Computed values

Compound  Space group  Method  Result
AlGaS3  Cm  r2SCAN+rVV10  cell volume (Z = 2) 213.9 Å³
Ti2MgSrO6  Fm-3m  DFT-r2SCAN  conventional cell volume (40 atoms) 459.8 Å³